Compound	Symmetry	System	Method	Result	expt.
C₆N₁₂O₁₆	P2₁/c	at p = 2 GPa	DD-PBE0	calculated Eg (direct) 5.535 eV	-
Rb₄RhGeCl₁₂	P4/mmm	-	r2SCAN+rVV10 shifted to the HSE06 gap	no(589 nm) 2.45; refractive index nc at 589 nm 1.89	-
AgIn₅S₈	F-43m	-	r²SCAN	band-gap shift per unit pressure 54.6 meV/GPa; calculated hydrostatic deformation potential of the gap (dE_g/dlnV) -3.97 eV; calculated volume deformation potential of the minimum direct band gap -4.26 eV; bulk modulus under hydrostatic loading 72.7 GPa	AgIn5S8 (spinel, Fd-3m): pressure slope of the gap = 47 meV/GPa (298 K, indirect gap, optical absorption)
Na₃SnSi₃O₉F	C2/m	calculated at 600 K	r²SCAN	lattice thermal conductivity along the a axis 1.7 W m⁻¹ K⁻¹; lattice thermal conductivity κl in the b direction 1.6 W m⁻¹ K⁻¹; κL,c 1.8 W m⁻¹ K⁻¹	-